According to the learned potential PET-MAD, at its own relaxed structure and not DFT's, LiLuPtIn [F-43m] has a MLIP equilibrium volume V_0 of 18.20 Å³ per atom, a ML-potential formation energy at its own relaxed geometry of -0.875 eV atom⁻¹ and an energy relative to competing phases after MLIP-only relaxation of 17 meV atom⁻¹. According to the learned potential PET-MAD, at its own relaxed structure and not DFT's, SrAl2ThO6 [P4/mmm] has a MLIP equilibrium volume V_0 of 10.68 Å³ per atom, a ML-potential formation energy at its own relaxed geometry of -3.583 eV atom⁻¹ and an energy relative to competing phases after MLIP-only relaxation of -2 meV atom⁻¹. At the a learned potential, which relaxed it where DFT didn't level, K5Fe2P4 [I222] shows a MLIP equilibrium volume V_0 of 27.44 Å³ per atom, a ML-potential formation energy at its own relaxed geometry of -0.302 eV atom⁻¹ and an energy relative to competing phases after MLIP-only relaxation of 118 meV atom⁻¹. According to a learned potential, which relaxed it where DFT didn't, NaMnC3N3 [R-3] has a MLIP equilibrium volume V_0 of 16.37 Å³ per atom, a ML-potential formation energy at its own relaxed geometry of 0.046 eV atom⁻¹ and an energy relative to competing phases after MLIP-only relaxation of 326 meV atom⁻¹. At the a learned potential, which relaxed it where DFT didn't level, KAg2VO4 [I-42m] shows a MLIP equilibrium volume V_0 of 15.11 Å³ per atom, a ML-potential formation energy at its own relaxed geometry of -1.555 eV atom⁻¹ and an energy relative to competing phases after MLIP-only relaxation of 4 meV atom⁻¹. According to a learned potential, which relaxed it where DFT didn't, Sr3Y5As4 [P-3m1] has a MLIP equilibrium volume V_0 of 32.37 Å³ per atom, a ML-potential formation energy at its own relaxed geometry of -1.116 eV atom⁻¹ and an energy relative to competing phases after MLIP-only relaxation of 68 meV atom⁻¹. According to a learned potential, which relaxed it where DFT didn't, BaCdSb [P4/nmm] has a MLIP equilibrium volume V_0 of 32.16 Å³ per atom, a ML-potential formation energy at its own relaxed geometry of -0.691 eV atom⁻¹ and an energy relative to competing phases after MLIP-only relaxation of 171 meV atom⁻¹. According to a learned potential, which relaxed it where DFT didn't, NaLiBeO2 [Pbcm] has a MLIP equilibrium volume V_0 of 8.88 Å³ per atom, a ML-potential formation energy at its own relaxed geometry of -2.262 eV atom⁻¹ and an energy relative to competing phases after MLIP-only relaxation of 83 meV atom⁻¹. According to a learned potential, which relaxed it where DFT didn't, RbTlPbS2 [P21/m] has a MLIP equilibrium volume V_0 of 30.05 Å³ per atom, a ML-potential formation energy at its own relaxed geometry of -0.718 eV atom⁻¹ and an energy relative to competing phases after MLIP-only relaxation of -20 meV atom⁻¹. At the a learned potential, which relaxed it where DFT didn't level, Hf9Ti3Re2 [P63/mmc] shows a MLIP equilibrium volume V_0 of 20.26 Å³ per atom, a ML-potential formation energy at its own relaxed geometry of -0.034 eV atom⁻¹ and an energy relative to competing phases after MLIP-only relaxation of 107 meV atom⁻¹. According to a learned potential, which relaxed it where DFT didn't, Mg2Zr6Co [P-62m] has a MLIP equilibrium volume V_0 of 20.92 Å³ per atom, a ML-potential formation energy at its own relaxed geometry of -0.020 eV atom⁻¹ and an energy relative to competing phases after MLIP-only relaxation of 59 meV atom⁻¹. According to the learned potential PET-MAD, at its own relaxed structure and not DFT's, LuAcWO6 [P-31c] has a MLIP equilibrium volume V_0 of 14.80 Å³ per atom, a ML-potential formation energy at its own relaxed geometry of -3.240 eV atom⁻¹ and an energy relative to competing phases after MLIP-only relaxation of 39 meV atom⁻¹. At the a learned potential, which relaxed it where DFT didn't level, Ni2BeAlP [P3m1] shows a MLIP equilibrium volume V_0 of 11.48 Å³ per atom, a ML-potential formation energy at its own relaxed geometry of -0.483 eV atom⁻¹ and an energy relative to competing phases after MLIP-only relaxation of 101 meV atom⁻¹. According to a learned potential, which relaxed it where DFT didn't, ScGeAsO6 [P312] has a MLIP equilibrium volume V_0 of 10.08 Å³ per atom, a ML-potential formation energy at its own relaxed geometry of -2.397 eV atom⁻¹ and an energy relative to competing phases after MLIP-only relaxation of 20 meV atom⁻¹. According to a learned potential, which relaxed it where DFT didn't, Li2MgRuPd2 [P-6m2] has a MLIP equilibrium volume V_0 of 14.29 Å³ per atom, a ML-potential formation energy at its own relaxed geometry of -0.135 eV atom⁻¹ and an energy relative to competing phases after MLIP-only relaxation of 292 meV atom⁻¹. According to a learned potential, which relaxed it where DFT didn't, ZrRhGe [P-62m] has a MLIP equilibrium volume V_0 of 16.36 Å³ per atom, a ML-potential formation energy at its own relaxed geometry of -0.993 eV atom⁻¹ and an energy relative to competing phases after MLIP-only relaxation of 19 meV atom⁻¹. According to a learned potential, which relaxed it where DFT didn't, Mo2RuB2 [P4/mbm] has a MLIP equilibrium volume V_0 of 10.95 Å³ per atom, a ML-potential formation energy at its own relaxed geometry of -0.304 eV atom⁻¹ and an energy relative to competing phases after MLIP-only relaxation of 88 meV atom⁻¹. At the the learned potential PET-MAD, at its own relaxed structure and not DFT's level, CsRu2Sb2 [I4/mmm] shows a MLIP equilibrium volume V_0 of 28.03 Å³ per atom, a ML-potential formation energy at its own relaxed geometry of -0.235 eV atom⁻¹ and an energy relative to competing phases after MLIP-only relaxation of 97 meV atom⁻¹. At the a learned potential, which relaxed it where DFT didn't level, CaLa2Sb2Te3 [I4/mmm] shows a MLIP equilibrium volume V_0 of 31.13 Å³ per atom, a ML-potential formation energy at its own relaxed geometry of -1.517 eV atom⁻¹ and an energy relative to competing phases after MLIP-only relaxation of 64 meV atom⁻¹. At the a learned potential, which relaxed it where DFT didn't level, Ti5Ta2C2N6 [P-1] shows a MLIP equilibrium volume V_0 of 10.34 Å³ per atom, a ML-potential formation energy at its own relaxed geometry of -1.350 eV atom⁻¹ and an energy relative to competing phases after MLIP-only relaxation of 115 meV atom⁻¹. According to a learned potential, which relaxed it where DFT didn't, CaCl2O8 [P-1] has a MLIP equilibrium volume V_0 of 14.29 Å³ per atom, a ML-potential formation energy at its own relaxed geometry of -0.695 eV atom⁻¹ and an energy relative to competing phases after MLIP-only relaxation of 104 meV atom⁻¹. At the a learned potential, which relaxed it where DFT didn't level, W3NiP4 [P-6m2] shows a MLIP equilibrium volume V_0 of 13.85 Å³ per atom, a ML-potential formation energy at its own relaxed geometry of -0.383 eV atom⁻¹ and an energy relative to competing phases after MLIP-only relaxation of 71 meV atom⁻¹. According to a learned potential, which relaxed it where DFT didn't, Mg5NiRuO8 [P4/mmm] has a MLIP equilibrium volume V_0 of 9.51 Å³ per atom, a ML-potential formation energy at its own relaxed geometry of -2.312 eV atom⁻¹ and an energy relative to competing phases after MLIP-only relaxation of 158 meV atom⁻¹. According to the learned potential PET-OMATPES, at its own relaxed structure and not DFT's, Zr2VP2 [I4/mmm] has a MLIP equilibrium volume V_0 of 16.70 Å³ per atom, a ML-potential formation energy at its own relaxed geometry of -1.301 eV atom⁻¹ and an energy relative to competing phases after MLIP-only relaxation of 36 meV atom⁻¹.